First-principles data

With r2SCAN+D3, we obtain for orthorhombic CsCeCdSe3 [Cmcm] (remark: in its own antiferromagnetic order) a magnetic moment of 0.00 μB per formula unit.

With DFT (r2SCAN), we obtain for tetragonal KNa5Nb2O8 [P-4] a magnetic moment of 0.00 μB per formula unit.

With DFT (r2SCAN), we obtain for Zr3Os2Hg2 [I4/mmm] a net moment of 0.00 μB/formula unit.

Calculations on tetragonal Mn2Ga3 [P4/m] with DFT (r2SCAN) yield a net moment per formula unit of 0.00 μB.

With hybrid DFT (HSE06), we obtain for monoclinic NbSb2 [C2/m] a total magnetic moment per formula unit of 0.00 μB.

Calculations on half-Heusler ZrPtSn with r2SCAN+rVV10 yield a total magnetic moment of 0.00 μB per formula unit.

With DFT (r2SCAN), we obtain for orthorhombic NaMnP [Pnma] a magnetic moment per formula unit of 0.00 μB.

Calculations on cubic Ba2OsCoO6 [Fm-3m] with TM (remark: not the ground state) yield a magnetic moment of 4.28 μB per formula unit.

Calculations on orthorhombic Mn3FePd2Ni6 [Pmm2] with DFT (PBEsol) (remark: another spin order may be lower) yield a magnetic moment of 16.49 μB/formula unit.

Calculations on trigonal Ti4RuGe [P3m1] with DFT (r2SCAN) yield a total magnetic moment of 1.94 μB per formula unit.

With PBE+U, we obtain for monoclinic Sr3MnO4F [Cc] (remark: another spin order may be lower) a magnetic moment of 4.00 μB/formula unit.

Calculations on hexagonal RbZr3C2O2 [P6_3/mmc] with DFT (PBEsol) yield a total magnetic moment of 0.00 μB per formula unit.

With r2SCAN+rVV10, we obtain for monoclinic YAg5Te4 [P2/c] a net magnetic moment of 0.00 μB/formula unit.

Calculations on tetragonal Ac2O2Se [I4/mmm] with DFT (PBE) yield a magnetic moment of 0.00 μB/formula unit.

Calculations on Sr2CoO2Cl2 [I4/mmm] with hybrid DFT (HSE06) (remark: other calculations of this phase find no net moment) yield a total spin moment of 3.00 μB/formula unit.

Calculations on tetragonal PuZrH4 [P4/mmm] with DFT (r2SCAN) yield a total magnetic moment of 0.00 μB per formula unit.